Simulation summary

crystal & space group & case & functional & remark & result \\
\hline
AgPt2Sr4 & Cm, monoclinic & - & r²SCAN & - & ΔE_hull 30 meV atom⁻¹; cohesive energy per atom 3.69 eV/atom; DOS(E_F) 0.34 per eV per atom; bare linear specific-heat coefficient γ_b 5.60 mJ/(mol K²); density 6.33 g/cm3; ΔE_f with SOC -0.592 eV/atom \\
RuTiSb2O8 & Amm2, orthorhombic & - & PBEsol+DMFT & - & Sommerfeld coefficient 11.29 mJ/(mol K²) \\
Ho3Os4Si13 & Pm-3n & - & r²SCAN & 4f levels left out & ΔE_hull 125 meV atom⁻¹; DOS(E_F) 0.27 per eV per atom; bare linear specific-heat coefficient γ_b 12.8 mJ/(mol K²); density 8.01 g/cm3; ΔE_f with SOC -0.453 eV/atom \\
Cr4HgSe8 & F-43m, cubic & - & r²SCAN & - & ΔE_hull 37 meV atom⁻¹; cohesive energy per atom 3.33 eV/atom; DOS(E_F) 0.21 per eV per atom; bare linear specific-heat coefficient γ_b 6.4 mJ/(mol K²); density 5.90 g/cm3; ΔE_f with SOC -0.667 eV/atom \\
Ga2MnTeO8 & Cmmm, orthorhombic & - & r²SCAN+U & - & heat capacity at constant volume (50 K) 18 J/(mol K); heat capacity at constant volume (100 K) 70 J/(mol K); heat capacity at constant volume (200 K) 158 J/(mol K); heat capacity at constant volume (298 K) 212 J/(mol K); heat capacity at constant volume (600 K) 271 J/(mol K); heat capacity at constant volume (1000 K) 289 J/(mol K) \\
VCoGa2 & Pnma & - & r²SCAN, harmonic & - & ω_upper/ω_lower of the lowest phonon gap (r2SCAN, 1 if none) 1; zero-point vibrational energy (ZPVE) from the r2SCAN meta-GGA 33.7 meV atom⁻¹; vib. entropy (298 K, r2SCAN) 126.4 J/(mol K) \\
Al2Co8TaW & P3m1, trigonal & - & PBEsol+DMFT & - & Sommerfeld coefficient 67.24 mJ/(mol K²) \\
RbO6F2 & C2/m, monoclinic & - & r²SCAN+rVV10 & - & ΔE_hull 76 meV atom⁻¹; cohesive energy per atom 2.85 eV/atom; DOS(E_F) 0.46 per eV per atom; bare linear specific-heat coefficient γ_b 9.81 mJ/(mol K²); density 2.56 g/cm3 \\
Pd2Rh5Fe4 & C2/m, monoclinic & - & r²SCAN & - & ΔE_hull 85 meV atom⁻¹; cohesive energy per atom 5.01 eV/atom; DOS(E_F) 0.61 per eV per atom; bare linear specific-heat coefficient γ_b 15.8 mJ/(mol K²); density 10.39 g/cm3 \\
Sc5NS4 & I4/mmm, tetragonal & - & r²SCAN & - & ΔE_hull 93 meV atom⁻¹; cohesive energy per atom 5.72 eV/atom; DOS(E_F) 0.40 per eV per atom; bare linear specific-heat coefficient γ_b 9.4 mJ/(mol K²); density 3.67 g/cm3 \\
TaGaMg2N4 & Pmn21, orthorhombic & - & r²SCAN & - & heat capacity at constant volume (50 K) 16.0 J/(mol K); heat capacity at constant volume (100 K) 49.6 J/(mol K); heat capacity at constant volume (200 K) 106.4 J/(mol K); heat capacity at constant volume (298 K) 141.6 J/(mol K); heat capacity at constant volume (600 K) 180.8 J/(mol K); heat capacity at constant volume (1000 K) 192.8 J/(mol K) \\
MnCoNi2 & I4/mmm & - & r²SCAN & - & ΔE_hull 84 meV atom⁻¹; cohesive energy per atom 4.41 eV/atom; DOS(E_F) 0.66 per eV per atom; bare linear specific-heat coefficient γ_b 6.24 mJ/(mol K²); density 8.44 g/cm3 \\
La5Rh3Ga2 & I213 & - & r²SCAN & - & ΔE_hull 0.0 meV atom⁻¹; cohesive energy per atom 4.93 eV/atom; DOS(E_F) 1.08 per eV per atom; bare linear specific-heat coefficient γ_b 25.4 mJ/(mol K²); density 7.65 g/cm3 \\
arsenopyrite-type RuSbTe & P21/c & - & r²SCAN & - & phonon entropy S_ph(50 K) 7.8 J/(mol K); phonon entropy S_ph(100 K) 30.9 J/(mol K); phonon entropy S_ph(200 K) 71.1 J/(mol K); phonon entropy S_ph(298 K) 98.4 J/(mol K); phonon entropy S_ph(600 K) 149.1 J/(mol K); phonon entropy S_ph(1000 K) 186.9 J/(mol K) \\
Mo2WIn3O12 & C2/m & on the lattice of Mo2WAl3O12 & PBEsol+DMFT & - & Sommerfeld coefficient 23.65 mJ/(mol K²) \\
AgGaTe2 & P-4m2 & - & r²SCAN+rVV10 & - & heat capacity at constant volume (50 K) 48.0 J/(mol K); heat capacity at constant volume (100 K) 77.2 J/(mol K); heat capacity at constant volume (200 K) 92.8 J/(mol K); heat capacity at constant volume (298 K) 96.4 J/(mol K); heat capacity at constant volume (600 K) 98.8 J/(mol K); heat capacity at constant volume (1000 K) 99.6 J/(mol K) \\
ZrNi2Sr2S5 & C2/m, monoclinic & - & r²SCAN & - & ΔE_hull 48 meV atom⁻¹; cohesive energy per atom 4.94 eV/atom; DOS(E_F) 0.35 per eV per atom; bare linear specific-heat coefficient γ_b 8.2 mJ/(mol K²); density 4.52 g/cm3 \\
Sn3Ba4O10 & I4/mmm, tetragonal & - & r²SCAN & - & phonon entropy S_ph(50 K) 32 J/(mol K); phonon entropy S_ph(100 K) 122 J/(mol K); phonon entropy S_ph(200 K) 292 J/(mol K); phonon entropy S_ph(298 K) 425 J/(mol K); phonon entropy S_ph(600 K) 692 J/(mol K); phonon entropy S_ph(1000 K) 901 J/(mol K) \\
pure Au3Zn & - & - & r²SCAN & - & volume change on formation from the elements -0.828 %; enthalpy of formation from the elements -58.0 kJ/mol; energy with respect to the most stable combination of other phases -15.6 kJ/mol; elastic modulus 88.9 GPa; K 144 GPa; modulus of elasticity in shear 32 GPa \\
Co2AgO4 & P2/c, monoclinic & - & PET-OMat, harmonic, on a structure that the potential relaxed and DFT didn't & - & upper-to-lower edge frequency ratio of the lowest phonon band gap (machine-learning potential, 1 if no gap) 1; E_ZP (ML potential) 71.0 meV atom⁻¹; vibrational entropy at 298 K by a learned potential 124.6 J/(mol K) \\
Mg7PtGe2 & P3m1 & - & r²SCAN & - & ΔE_hull 68 meV atom⁻¹; cohesive energy per atom 2.93 eV/atom; DOS(E_F) 0.21 per eV per atom; bare linear specific-heat coefficient γ_b 5.0 mJ/(mol K²); density 4.18 g/cm3; ΔE_f with SOC -0.386 eV/atom \\
a-Zr55Ta25Si20 & - & - & r²SCAN & a learned potential made the glass & vibrational contribution to the entropy at 300 K 4.20 k_B per atom; ZPE 31.1 meV atom⁻¹ \\
SnIr2Ba2 & C2/c, monoclinic & - & r²SCAN & - & ΔE_hull 98 meV atom⁻¹; cohesive energy per atom 4.77 eV/atom; DOS(E_F) 0.21 per eV per atom; bare linear specific-heat coefficient γ_b 2.45 mJ/(mol K²); density 9.55 g/cm3; ΔE_f with SOC -0.442 eV/atom \\
a-Si89B11 (2.267 g/cc) & - & - & r²SCAN+rVV10 & a learned potential made the glass & vibrational contribution to the entropy at 300 K 2.42 k_B per atom; ZPE 61.7 meV atom⁻¹ \\